Calculated properties

- monoclinic InAl2P3 (Cc, No. 9): r2SCAN optical permittivity ε_opt 8.02, lattice contribution to the permittivity ε_latt 2.48, refractive index (RI) 2.83, optical birefringence 0.023, normal-incidence reflectivity from ε∞ 0.229, high-frequency polarizability α∞ 22.2 Å³ per formula unit
- tetragonal Al4Ni3Ag (P-4m2, No. 115), +0.8% uniaxial strain along [001]: optB88-vdW density of states N(E) averaged over approximately EF ± 0.2 eV 0.336 states/eV per atom
- umangite (Cu3Se2): r2SCAN (remark: the magnetic order is undecided) largest site-resolved magnetic moment 0.12 Bohr magnetons, μ_0M_s 0.07 T, absolute spin polarisation at the Fermi level 25 %, FM stabilisation energy against the most favourable competing order 2 meV per magnetic atom
- tetragonal Ti2AlSn (P4/mmm, No. 123): r2SCAN E_f -0.4 eV atom⁻¹